trigonal WTiC₂ (tungsten titanium carbide) (space group P31m)
functional: r²SCAN+SOC
cell volume: 134.9 Å³
number of formula units Z: 3

rhombohedral Na₃Zr₁₂C₈O₈ (space group R3̄m)
functional: DFT-PBEsol
unit-cell volume (hexagonal axes, Z = 3): 1206 Å³

γ-Be₂(BO₃)F
functional: r²SCAN+rVV10
unit-cell volume (hexagonal axes): 211.5 Å³
number of atoms in the cell: 21
volume per atom: 10.07 Å³

orthorhombic K₂CaCuBr₅ (potassium calcium copper bromide) (space group Cmc2₁)
functional: r²SCAN+rVV10
unit cell volume: 1053 Å³
number of atoms in the cell: 36
volume per atom: 29.25 Å³

tetragonal intermetallic Rh₂ZnAl (space group P4/mmm)
functional: MACE-MPA-0 (machine-learned potential)
unit cell volume (4 atoms): 54.63 Å³

rhombohedral LiAcTe₂ (lithium actinium telluride) (space group R3̄m)
functional: r²SCAN+rVV10
unit cell volume (hexagonal axes): 404.8 Å³
number of formula units Z: 3

rhombohedral Ta₄MoTe₁₀ (tantalum molybdenum telluride) (space group R3m)
functional: rVV10
volume of the unit cell (hexagonal axes): 1249 Å³
number of formula units Z: 3

tetragonal intermetallic FeCo₄Ni₃ (space group P4̄m2)
functional: PET-OMat-S (machine-learned potential)
cell volume: 87.39 Å³
number of atoms in the cell: 8

Cs2NiSb2 (space group Cmcm)
functional: r²SCAN+rVV10
unit cell volume (20 atoms): 729.6 Å³
volume per atom: 36.48 Å³

Hf4Pt3Au (space group Pm)
functional: DFT-r2SCAN
unit cell volume: 151.7 Å³
number of atoms in the cell: 8
volume per atom: 18.97 Å³

orthorhombic PtVO₂ (platinum vanadium oxide) (space group Cmc2₁)
functional: r²SCAN+U
volume of the unit cell (Z = 24): 1124 Å³

tetragonal RbK₂TaSe₄ (rubidium potassium tantalum selenide) (space group I4̄2m)
functional: DFT-r2SCAN
unit cell volume: 601.0 Å³
number of atoms in the cell: 16

tetragonal intermetallic Ti₂Au (space group I4/mmm)
functional: DFT-r2SCAN
conventional cell volume (Z = 2): 102.0 Å³

NbMnCo4 (space group F-43m)
functional: DFT-r2SCAN
volume of the unit cell (Z = 4): 297.4 Å³

MoSi2-type Ti₂Pd
functional: DFT-PBEsol
unit-cell volume: 93.30 Å³
number of formula units Z: 2

rutile nickel fluoride
functional: MACE-MPA-0 (machine-learned potential)
unit cell volume (6 atoms): 68.01 Å³